Task: estimate the r2SCAN meta-GGA result for tetragonal TiV₂Mo [P4/mmm, #123].
Answer: plasma frequency 4.95 eV, rms Fermi velocity 3.62 ×10⁵ m/s, resistivity times mean free path 7.66 ×10⁻¹⁶ Ω m², lowest plasma frequency 3.88 eV, highest plasma frequency 5.40 eV and resistivity times mean free path along best axis 6.43 ×10⁻¹⁶ Ω m²

Q: What does r2SCAN meta-GGA give for orthorhombic Zr₃CBi [Cmcm, #63]?
A: The plasma frequency is 3.05 eV, the rms Fermi velocity is 3.88 ×10⁵ m/s, the resistivity times mean free path is 22.4 ×10⁻¹⁶ Ω m², the lowest plasma frequency is 2.43 eV, the highest plasma frequency is 3.67 eV and the resistivity times mean free path along best axis is 15.6 ×10⁻¹⁶ Ω m².

Q: What does r2SCAN meta-GGA give for GdMnB4 [Pbam]?
A: The plasma frequency is 2.22 eV, the rms Fermi velocity is 3.03 ×10⁵ m/s, the resistivity times mean free path is 33.0 ×10⁻¹⁶ Ω m², the lowest plasma frequency is 1.92 eV, the highest plasma frequency is 2.66 eV and the resistivity times mean free path along best axis is 26.6 ×10⁻¹⁶ Ω m².

Q: What does r2SCAN meta-GGA give for hexagonal CoNi [P6̄m2, #187]?
A: The plasma frequency is 7.17 eV, the rms Fermi velocity is 4.75 ×10⁵ m/s, the resistivity times mean free path is 5.79 ×10⁻¹⁶ Ω m², the lowest plasma frequency is 6.81 eV, the highest plasma frequency is 7.35 eV and the resistivity times mean free path along best axis is 5.41 ×10⁻¹⁶ Ω m².

Task: estimate the r2SCAN meta-GGA result for tetragonal Er₂Pd₂In [P4/mbm, #127].
Answer: plasma frequency 3.73 eV, rms Fermi velocity 4.97 ×10⁵ m/s, resistivity times mean free path 19.4 ×10⁻¹⁶ Ω m², lowest plasma frequency 3.26 eV, highest plasma frequency 4.51 eV and resistivity times mean free path along best axis 14.8 ×10⁻¹⁶ Ω m²

Task: estimate the r2SCAN meta-GGA result for tetragonal BaEuAg₂S₂F₂ [P4mm, #99].
Answer: plasma frequency 0.75 eV, rms Fermi velocity 1.34 ×10⁵ m/s, resistivity times mean free path 249 ×10⁻¹⁶ Ω m², lowest plasma frequency 0.60 eV, highest plasma frequency 0.81 eV and resistivity times mean free path along best axis 207 ×10⁻¹⁶ Ω m²

Task: estimate the r2SCAN meta-GGA result for AgHf4S8 [F-43m].
Answer: plasma frequency 2.26 eV, rms Fermi velocity 3.93 ×10⁵ m/s and resistivity times mean free path 38.5 ×10⁻¹⁶ Ω m²

Task: estimate the r2SCAN meta-GGA result for orthorhombic Ba₅Ca₆ [Immm, #71].
Answer: plasma frequency 1.30 eV, rms Fermi velocity 2.16 ×10⁵ m/s, resistivity times mean free path 68.4 ×10⁻¹⁶ Ω m², lowest plasma frequency 1.11 eV, highest plasma frequency 1.44 eV and resistivity times mean free path along best axis 56.8 ×10⁻¹⁶ Ω m²

Q: What does r2SCAN+rVV10 give for LaSn2Bi [P4/mmm]?
A: The plasma frequency is 6.71 eV, the rms Fermi velocity is 8.99 ×10⁵ m/s, the resistivity times mean free path is 10.6 ×10⁻¹⁶ Ω m², the lowest plasma frequency is 6.14 eV, the highest plasma frequency is 7.73 eV and the resistivity times mean free path along best axis is 8.34 ×10⁻¹⁶ Ω m².

Task: estimate the r2SCAN+rVV10 result for orthorhombic SnAs₂Te₄ [Cmcm, #63].
Answer: plasma frequency 0.40 eV, rms Fermi velocity 3.31 ×10⁵ m/s, lowest plasma frequency 0.26 eV, highest plasma frequency 0.47 eV and resistivity times mean free path along best axis 833 ×10⁻¹⁶ Ω m²

Task: estimate the r2SCAN meta-GGA result for tetragonal Mg₅Rh₄In [P4/mmm, #123].
Answer: plasma frequency 5.57 eV, rms Fermi velocity 6.80 ×10⁵ m/s, resistivity times mean free path 11.3 ×10⁻¹⁶ Ω m², lowest plasma frequency 4.45 eV, highest plasma frequency 6.06 eV and resistivity times mean free path along best axis 9.48 ×10⁻¹⁶ Ω m²

Q: What does r2SCAN meta-GGA give for Y3NiRh2 [P4/mmm]?
A: The plasma frequency is 4.53 eV, the rms Fermi velocity is 5.44 ×10⁵ m/s, the resistivity times mean free path is 14.3 ×10⁻¹⁶ Ω m², the lowest plasma frequency is 4.05 eV, the highest plasma frequency is 5.37 eV and the resistivity times mean free path along best axis is 11.8 ×10⁻¹⁶ Ω m².

Q: What does r2SCAN meta-GGA give for tetragonal Mo₂FeB₂ [P4/mbm, #127]?
A: The plasma frequency is 3.95 eV, the rms Fermi velocity is 4.07 ×10⁵ m/s, the resistivity times mean free path is 13.7 ×10⁻¹⁶ Ω m², the lowest plasma frequency is 3.87 eV, the highest plasma frequency is 3.99 eV and the resistivity times mean free path along best axis is 13.2 ×10⁻¹⁶ Ω m².

Q: What does r2SCAN meta-GGA give for tetragonal Ni₅GaP [P4/mmm, #123]?
A: The plasma frequency is 2.86 eV, the rms Fermi velocity is 5.03 ×10⁵ m/s, the resistivity times mean free path is 32.0 ×10⁻¹⁶ Ω m², the lowest plasma frequency is 2.66 eV, the highest plasma frequency is 3.20 eV and the resistivity times mean free path along best axis is 25.0 ×10⁻¹⁶ Ω m².

Q: What does r2SCAN meta-GGA give for hexagonal Zr₆VAs₂ [P6̄2m, #189]?
A: The plasma frequency is 1.90 eV, the rms Fermi velocity is 1.90 ×10⁵ m/s, the resistivity times mean free path is 28.1 ×10⁻¹⁶ Ω m², the lowest plasma frequency is 1.81 eV, the highest plasma frequency is 1.94 eV and the resistivity times mean free path along best axis is 26.9 ×10⁻¹⁶ Ω m².

Q: What does r2SCAN meta-GGA give for orthorhombic Ca₃Cu₂Ga₉ [Immm, #71]?
A: The plasma frequency is 3.64 eV, the rms Fermi velocity is 7.00 ×10⁵ m/s, the resistivity times mean free path is 27.6 ×10⁻¹⁶ Ω m², the lowest plasma frequency is 2.81 eV, the highest plasma frequency is 4.44 eV and the resistivity times mean free path along best axis is 19.2 ×10⁻¹⁶ Ω m².

Task: estimate the r2SCAN meta-GGA result for monoclinic Hf₄Co₂AsP [Pm, #6].
Answer: plasma frequency 3.43 eV, rms Fermi velocity 3.61 ×10⁵ m/s, resistivity times mean free path 16.2 ×10⁻¹⁶ Ω m², lowest plasma frequency 2.65 eV, highest plasma frequency 3.86 eV and resistivity times mean free path along best axis 13.5 ×10⁻¹⁶ Ω m²

Q: What does r2SCAN meta-GGA give for tetragonal Mg₂In₈Ga [P4/mmm, #123]?
A: The plasma frequency is 7.24 eV, the rms Fermi velocity is 11.2 ×10⁵ m/s, the resistivity times mean free path is 11.0 ×10⁻¹⁶ Ω m², the lowest plasma frequency is 6.64 eV, the highest plasma frequency is 7.52 eV and the resistivity times mean free path along best axis is 10.3 ×10⁻¹⁶ Ω m².

Task: estimate the r2SCAN meta-GGA result for hexagonal Mg₂PtGe [P6₃/mmc, #194].
Answer: plasma frequency 4.14 eV, rms Fermi velocity 8.10 ×10⁵ m/s, resistivity times mean free path 24.1 ×10⁻¹⁶ Ω m², lowest plasma frequency 2.36 eV, highest plasma frequency 4.79 eV and resistivity times mean free path along best axis 18.2 ×10⁻¹⁶ Ω m²

Task: estimate the r2SCAN meta-GGA result for CrFeCo2 [P4/mmm].
Answer: plasma frequency 3.95 eV, rms Fermi velocity 3.14 ×10⁵ m/s, resistivity times mean free path 11.9 ×10⁻¹⁶ Ω m², lowest plasma frequency 3.93 eV, highest plasma frequency 3.98 eV and resistivity times mean free path along best axis 11.2 ×10⁻¹⁶ Ω m²

Q: What does r2SCAN meta-GGA give for orthorhombic NbRh₅ [Cmmm, #65]?
A: The plasma frequency is 5.19 eV, the rms Fermi velocity is 4.46 ×10⁵ m/s, the resistivity times mean free path is 8.85 ×10⁻¹⁶ Ω m², the lowest plasma frequency is 4.39 eV, the highest plasma frequency is 5.79 eV and the resistivity times mean free path along best axis is 7.09 ×10⁻¹⁶ Ω m².

Task: estimate the r2SCAN meta-GGA result for triclinic Nb₂VMo₈ [P1, #1].
Answer: plasma frequency 6.68 eV, rms Fermi velocity 7.33 ×10⁵ m/s, resistivity times mean free path 8.57 ×10⁻¹⁶ Ω m², lowest plasma frequency 6.19 eV, highest plasma frequency 7.20 eV and resistivity times mean free path along best axis 7.27 ×10⁻¹⁶ Ω m²

Task: estimate the r2SCAN meta-GGA result for tetragonal Ta₄Nb₃Sn [P4/mmm, #123].
Answer: plasma frequency 4.53 eV, rms Fermi velocity 3.88 ×10⁵ m/s, resistivity times mean free path 10.0 ×10⁻¹⁶ Ω m², lowest plasma frequency 4.37 eV, highest plasma frequency 4.82 eV and resistivity times mean free path along best axis 9.50 ×10⁻¹⁶ Ω m²

Task: estimate the r2SCAN meta-GGA result for tetragonal BaIr₂GaGe [I4mm, #107].
Answer: plasma frequency 3.78 eV, rms Fermi velocity 5.64 ×10⁵ m/s, resistivity times mean free path 20.5 ×10⁻¹⁶ Ω m², lowest plasma frequency 3.06 eV, highest plasma frequency 4.91 eV and resistivity times mean free path along best axis 12.3 ×10⁻¹⁶ Ω m²